Computed values

compound & method & remark & result \\
\hline
GeH/ZrNCl van der Waals heterostructure & HSE06 with r2SCAN's spin-orbit shift & - & calculated band gap of ZrNCl 2.88 eV; calculated band gap of GeH 1.95 eV \\
PdSe2 on ZrSeS & HSE06 with r2SCAN's spin-orbit shift & - & calculated band gap of ZrSeS 1.38 eV; calculated band gap of PdSe$_2$ 2.25 eV \\
MoS$_2$/ZrS$_2$ van der Waals heterostructure & HSE06 with r2SCAN's spin-orbit shift & - & calculated band gap of ZrS$_2$ 1.98 eV; calculated band gap of MoS$_2$ 2.07 eV \\
ZrSe$_2$/HfSe$_2$ van der Waals heterostructure & HSE06 with r2SCAN's spin-orbit shift & - & calculated band gap of HfSe$_2$ 1.132 eV; calculated band gap of ZrSe$_2$ 1.075 eV \\
In2Se3-oct on Sb2Te2Se & HSE06 with r2SCAN's spin-orbit shift & unreliable, as it has next to no gap & calculated band gap of Sb$_2$Te$_2$Se 0.762 eV; calculated band gap of In$_2$Se$_3$-oct 1.504 eV \\
ZrS3 on GaGeTe & HSE06 with r2SCAN's spin-orbit shift & - & calculated band gap of GaGeTe 1.58 eV; calculated band gap of ZrS$_3$ 2.01 eV \\